Computed values

[r2SCAN+rVV10] TiGe2N4 [R-3]: cell volume V (hexagonal axes) = 1619 Å³, number of atoms in the cell = 126
[LDA] La1 Zn1 [#221]: cell volume V = 48.35 Å³, number of formula units Z = 1